- La3RhSn5 [P-62m]: r2SCAN ⟨V_Bader⟩(La) 24.5 Å^3, ⟨V_Bader⟩(Rh) 22.2 Å^3, ⟨V_Bader⟩(Sn) 30.4 Å^3
- MgO4SeTh2 [P4/mmm]: r2SCAN magnetic moment per atom 0.00 μ_B/atom
- LuPt [Pnma]: r2SCAN absorption cross section per particle volume (C_abs/V) for a small sphere immersed in water, 400 to 700 nm 17 μm²/μm³, absorption cross section per particle volume (C_abs/V) for a small sphere immersed in water, 700 to 1350 nm 5.7 μm²/μm³
- Cd(H2PO3)2·H2O [P-1]: r2SCAN and r2SCAN+rVV10 highest polar LO phonon frequency 3630 cm^-1
- CoIrRh2 [I-4m2]: r2SCAN interband contribution to ε2 at 3 eV 16, interband contribution to ε2 at 5 eV 5.3
- CeCs2O3 [Cmc2_1]: r2SCAN with spin–orbit coupling spin splitting ΔEVB 14 meV, conduction-band spin splitting 10 meV
- Se2Sn3 [I4/mmm]: r2SCAN+rVV10 calculated bandgap energy 0.00 eV
- Hf4W [I4/m]: PBEsol cell volume per atom 20.2 Å3/atom
- Cu2GaMnSe4 [I-4]: r2SCAN magnetic moment per atom 0.50 μ_B/atom
- LaPdZn6 [P4/mmm]: r2SCAN distance between nearest zinc atoms 2.43 Å, first-neighbor distance r(Pd–Zn) 2.56 Å, first-neighbor distance r(La–Zn) 3.33 Å
- Cs3Ru2Cl9 [P63/mmc]: r2SCAN+rVV10 dE_g/dP -21.3 meV/GPa, calculated ∂Eg/∂(ln V) 0.36 eV, calculated hydrostatic deformation potential of the lowest direct gap (dE/d ln V) 0.33 eV, bulk modulus B 17.0 GPa
- HNaTe [P4/nmm]: SevenNet-l3i5+D3(BJ) (machine-learned potential) lowest zone-centre optic mode frequency (negative when imaginary) -182.7 cm^-1